Q: What does r²SCAN+rVV10 give for a film of Pb2ZrTiO6(110) (I4mm) [perovskite (100)] on Cu2ZnSnSe4(100) (I-4)?
A: The work of separation per unit area is 0.34 J m⁻², the minimum distance across the interface d_min is 2.93 Å and the interface dipole Δ is 0.60 eV.

Task: estimate the r²SCAN+rVV10 result for a film of Rb2HgO2(001) (I4/mmm) on ZrO2(111) (P21/c).
Answer: work of separation per unit area 0.260 J m⁻², minimum distance across the interface d_min 2.86 Å and interface dipole Δ -0.469 eV

Task: estimate the r²SCAN+rVV10 result for a film of AlGaN2(010) (Pmc21) [wurtzite (10-10)] on Sc2O3(100) (Ia-3).
Answer: work of separation per unit area 1.40 J m⁻², minimum distance across the interface d_min 1.90 Å and interface dipole Δ 1.56 eV

Q: What does r²SCAN+rVV10 give for the Ce(001)/Nb2C(01−11) (anti-CdI2 structure) interface?
A: The interface separation energy is 3.09 J m⁻², the effective work of adhesion min(W_sep, 2γ_metal) is 2.92 J m⁻², the angle of contact is 0 degrees and the interface distance d_int is 2.44 Å.

Q: What does r²SCAN+rVV10 give for a film of AgInSe2(101) (I-42d) on BiI3(01-12) (R-3)?
A: The work of separation per unit area is 0.31 J m⁻² and the minimum distance across the interface d_min is 2.71 Å.

Q: What does r²SCAN+rVV10 give for a film of ZrO2(110) (Fm-3m) on BaTiO3(11-20) (R3m)?
A: The work of separation per unit area is 1.75 J m⁻², the minimum distance across the interface d_min is 1.88 Å and the interface dipole Δ is 0.29 eV.

Task: estimate the r²SCAN+rVV10 result for a film of GaAs(110) (F-43m) on Rb2S(110) (Fm-3m).
Answer: work of separation per unit area 0.637 J m⁻², minimum distance across the interface d_min 2.32 Å and interface dipole Δ 3.02 eV

Task: estimate the r²SCAN+rVV10 result for a film of SiSe2(010) (Ibam) on PdSe2(001) (Pbca).
Answer: work of separation per unit area 0.29 J m⁻², minimum distance across the interface d_min 3.38 Å and interface dipole Δ -0.22 eV

Task: estimate the r²SCAN+rVV10 result for a film of KF(100) (Fm-3m) on RbYS2(11-20) (R-3m), fit 2.
Answer: work of separation per unit area 0.483 J m⁻², minimum distance across the interface d_min 2.19 Å and interface dipole Δ -1.97 eV

Q: What does r²SCAN+rVV10 give for a film of Pt(111) (Fm-3m) on NdHg(111) (Pm-3m)?
A: The work of separation per unit area is 3.77 J m⁻², the minimum distance across the interface d_min is 2.77 Å and the V_CPD is 3.13 eV.

Task: estimate the r²SCAN+rVV10 result for Fm-3m NbC(100) on P42/mnm MoO2(001).
Answer: work of separation per unit area 1.59 J m⁻², minimum distance across the interface d_min 1.97 Å and V_CPD -0.813 eV

Task: estimate the r²SCAN+rVV10 result for C2/m NbSb2(001) on Ia-3 Lu2O3(110) (remark: this method failed a lab check: work of separation).
Answer: work of separation per unit area 1.77 J m⁻²

Task: estimate the r²SCAN+rVV10 result for P-3m1 Pr2O2Se(0001) on P21 Te2O5(001).
Answer: work of separation per unit area 0.85 J m⁻², minimum distance across the interface d_min 2.13 Å and interface dipole Δ -1.41 eV

Q: What does r²SCAN+rVV10 give for a film of NiMnSb(100) (F-43m) on TiN(100) (Fm-3m)?
A: The work of separation per unit area is 2.88 J m⁻², the minimum distance across the interface d_min is 1.84 Å and the V_CPD is 1.17 eV.

Q: What does r²SCAN+rVV10 give for P63/mmc WS2(0001) on P-4m2 AlGaAs2(112) [zincblende (110)]?
A: The work of separation per unit area is 0.25 J m⁻², the minimum distance across the interface d_min is 3.41 Å and the interface dipole Δ is 0.04 eV.

Task: estimate the r²SCAN+rVV10 result for a film of TaGe2(0001) (P6222) on Mg4Nb2O9(0001) (P-3c1) (remark: this method failed a lab check: work of separation).
Answer: work of separation per unit area 1.30 J m⁻²

Q: What does r²SCAN+rVV10 give for a film of InTe(110) (Fm-3m) on Pt6Si5(001) (P21/m)?
A: The work of separation per unit area is 1.60 J m⁻², the minimum distance across the interface d_min is 2.68 Å and the V_CPD is -0.734 eV.

Q: What does r²SCAN+rVV10 give for a film of MoTe2(0001) (P63/mmc) on Te(10-10) (P3121)?
A: The work of separation per unit area is 0.29 J m⁻², the minimum distance across the interface d_min is 3.55 Å and the interface dipole Δ is -0.07 eV.

Q: What does r²SCAN+rVV10 give for Pa-3 PtAs2(100) on P4/nmm SnO(001)?
A: The work of separation per unit area is 0.70 J m⁻², the minimum distance across the interface d_min is 2.57 Å and the interface dipole Δ is 1.04 eV.

Q: What does r²SCAN+rVV10 give for a film of GeS(001) (Pnma) on Si2N2O(110) (Cmc21)?
A: The work of separation per unit area is 0.97 J m⁻², the minimum distance across the interface d_min is 1.84 Å and the interface dipole Δ is -0.87 eV.

Task: estimate the r²SCAN+rVV10 result for the Ag(111)/WO2(100) (tugarinovite structure) interface.
Answer: interface separation energy 1.16 J m⁻², effective work of adhesion min(W_sep, 2γ_metal) 1.16 J m⁻², angle of contact 94 degrees and interface distance d_int 2.14 Å

Task: estimate the r²SCAN+rVV10 result for Pbca PdSe2(001) on F-43m CuBr(110).
Answer: work of separation per unit area 0.297 J m⁻², minimum distance across the interface d_min 2.36 Å and interface dipole Δ -0.312 eV

Q: What does r²SCAN+rVV10 give for a film of AgCl(100) (Fm-3m) on BN(100) (F-43m)?
A: The work of separation per unit area is 0.688 J m⁻², the minimum distance across the interface d_min is 1.94 Å and the interface dipole Δ is -0.263 eV.

Q: What does r²SCAN+rVV10 give for Fd-3m TiW(110) [bcc (110)] on I4/m Zr5Te4(100)?
A: The work of separation per unit area is 1.74 J m⁻², the minimum distance across the interface d_min is 2.62 Å and the V_CPD is 1.17 eV.